## Mg$_{2}$Pb$_{2}$TeSe$_{3}$ (space group No. 160)
PET-OMat-S (machine-learned potential) results
conventional cell volume (hexagonal axes): 847.7 Å³
number of atoms in the cell: 24
volume per atom: 35.32 Å³

## barium molybdenum tungsten selenide BaMoW$_{2}$Se$_{3}$ (space group No. 11)
GGA-PBEsol results
unit cell volume: 304.8 Å³
number of atoms in the cell: 14

## Ba2Sr2Au4AsP3 (space group C2)
PET-MAD-S 1.6 (machine-learned potential) results
unit cell volume: 600.3 Å³
number of atoms in the cell: 24

## ScTiAl4 (space group F-43m)
HSE results
volume of the conventional unit cell: 405.0 Å³
number of atoms in the cell: 24

## silver aluminum telluride AgAlTe$_{2}$ (space group No. 38)
r2SCAN+D3(BJ)-ATM results
unit cell volume: 219.1 Å³
number of formula units Z: 2

## intermetallic CaRh$_{2}$Zn$_{3}$ (space group No. 191)
r²SCAN results
unit cell volume: 101.2 Å³
number of atoms in the cell: 6

## CsRbTaVN$_{4}$ (space group No. 82)
r²SCAN results
conventional cell volume: 306.2 Å³
number of formula units Z: 2

## Mg6Cu16Si7-type Ta$_{6}$Ni$_{16}$Ge$_{7}$
r²SCAN results
volume of the conventional unit cell: 1453 Å³
number of formula units Z: 4
volume per atom: 12.53 Å³

## xenotime YPO4 (space group I41/amd)
r²SCAN results
volume of the unit cell (24 atoms): 287.3 Å³
volume per atom: 11.97 Å³

## calcium zinc phosphide CaZn$_{2}$P$_{2}$ (space group No. 164)
HSE results
cell volume V: 96.61 Å³
number of formula units Z: 1

## Cs2AgGaF6 (space group R-3m)
r2SCAN+rVV10 results
cell volume V (hexagonal axes): 1052 Å³
number of atoms in the cell: 60

## potassium tin fluoride K$_{2}$SnF$_{6}$ (space group No. 225)
PBE0 results
volume of the unit cell: 641.9 Å³
number of formula units Z: 4
volume per atom: 17.83 Å³

## PtMoS (space group P4/nmm)
r2SCAN+rVV10 results
unit cell volume (6 atoms): 95.28 Å³

## Sc$_{4}$SeS$_{5}$ (space group No. 6)
vdW-DF2 results
cell volume: 237.6 Å³
number of formula units Z: 1
volume per atom: 23.76 Å³

## HfClF$_{3}$ (space group No. 2)
rev-vdW-DF2 results
conventional cell volume (10 atoms): 171.9 Å³

## NaBO$_{2}$ (space group No. 15)
MACE-MPA-0+D3(BJ) (machine-learned potential) results
unit cell volume: 163.5 Å³
number of formula units Z: 4